Simulation summary

| Crystal | Symmetry | Theory | Surface ionization energy [eV] |
|---|---|---|---|
| thorium nitride bromide(001) surface | P4/nmm, tetragonal | DFT-r2SCAN | 6.17 |